Cu$_4$TiTe$_2$S$_2$ [Fmm2] by AM05 -> alloy formation enthalpy from the I$\bar{4}$2m parent compounds Cu$_4$TiS$_4$ and Cu$_4$TiTe$_4$ 33.03 meV atom⁻¹